DFT results

BaSrSb₂O₆ (No. 8) by DFT (LDA) (remark: doubtful) => harmonic mean of the directional hole effective masses 0.748 m₀
K₄HF₃ (No. 221) by DFT (r2SCAN) => harmonic mean of the directional hole effective masses 1.287 m₀
C₃H₁₂AlN (No. 160), +2.4% isotropic strain within the (112̄0) plane by rVV10 (remark: doubtful) => harmonic mean of the directional hole effective masses 3.293 m₀
InB2Al4N7 (R3m) by r2SCAN-L => harmonic mean of the directional hole effective masses 0.779 m₀